According to rev-vdW-DF2, SrFeRhP2 in #119 has a volume of the conventional unit cell of 173.8 Å³ and a number of atoms in the cell of 10.
At the DFT (LDA) level, MoNi in R-3m shows a unit cell volume (hexagonal axes) of 76.17 Å³ and a number of formula units Z of 3.